* ordered CaIn0.25Ga0.75 [Pmm2, no. 25]: DFT-r2SCAN stiffness coefficient c11 39.5 GPa, stiffness coefficient c12 28.3 GPa, stiffness coefficient c13 24.9 GPa, stiffness coefficient c22 89.8 GPa, stiffness coefficient c23 22.8 GPa, stiffness coefficient c33 82.3 GPa